Mg2BaS3 (space group C2/m) was studied in r2SCAN+rVV10, where its volume of the unit cell (24 atoms) equals 532.6 Å³ and its volume per atom equals 22.19 Å³. Within GGA-PBEsol, K2PtCl4 (potassium tetrachloroplatinate(II)) (space group P4/mmm) is found to have a unit cell volume (Z = 1) of 199.7 Å³. IBr3 (space group P-1) was studied in PET-OMAD-S+D3(BJ) (machine-learned potential), where its cell volume equals 248.1 Å³ and its number of formula units Z equals 2. Within r²SCAN, ZrHf3O8 (space group P1) is found to have a unit cell volume of 139.2 Å³ and a number of formula units Z of 1. Within PBE+D3, cubic zinc telluride is found to have a cell volume (8 atoms) of 230.2 Å³. Within DFT-LDA, Au3Li4Sb (space group I4/mmm) is found to have a unit cell volume of 241.5 Å³, a number of formula units Z of 2 and a volume per atom of 15.10 Å³. Within PET-OMAD-S+D3(BJ) (machine-learned potential), tetragonal lithium metaborate is found to have a cell volume V of 112.4 Å³ and a number of formula units Z of 4. Within HSE, NiSrSi3 (space group Fmm2) is found to have a cell volume (Z = 4) of 338.0 Å³. Within SevenNet-l3i5 (machine-learned potential), LuAlNb2O8 (space group Cm) is found to have a unit cell volume (Z = 2) of 330.1 Å³ and a volume per atom of 13.75 Å³. TaCuO3 (space group C2/m) was studied in r²SCAN, where its unit cell volume equals 548.4 Å³ and its number of atoms in the cell equals 40. Pd6Ba2BP (space group R-3m) was studied in r²SCAN, where its cell volume V (hexagonal axes, Z = 3) equals 569.1 Å³. Within HSE, Cu2ZnCl4 (space group I-42m) is found to have a unit cell volume of 321.9 Å³ and a number of atoms in the cell of 14.